First-principles data

PBE+D3 gives Au4C3 in R-3m a cell volume V (hexagonal axes, 21 atoms) of 307.3 Å³ and a volume per atom of 14.63 Å³.
DFT-HSE06 predicts that Ag2MoO4 in Fd-3m has a cell volume V of 827.7 Å³ and a number of formula units Z of 8.
DFT-HSE06 gives MnLaSiN3 in Cm a unit cell volume of 320.9 Å³, a number of formula units Z of 4 and a volume per atom of 13.37 Å³.
r2SCAN+rVV10 gives VPdS2 in Ibam a conventional cell volume (Z = 4) of 307.7 Å³.
DFT-PBEsol gives AuBiCo6In4 in P3m1 a conventional cell volume of 196.2 Å³ and a number of atoms in the cell of 12.
DFT-PBEsol gives PtAs2O6 in P-31m a unit cell volume (9 atoms) of 95.79 Å³ and a volume per atom of 10.64 Å³.
DFT-PBEsol gives BiLaOSe2 in P4/nmm a cell volume V of 244.7 Å³ and a number of formula units Z of 2.
r2SCAN+U predicts that MnZnO3 in R3c has a unit cell volume (hexagonal axes, 30 atoms) of 285.6 Å³.